Calculated properties

Dy3Ni6Ga2 [Im-3m]; r²SCAN; distance to the convex hull 0.0 meV/atom; total DOS at the Fermi energy 0.65 per eV per atom; band value of the electronic specific heat coefficient 16.9 mJ/(mol K²); calculated density 9.49 g cm⁻³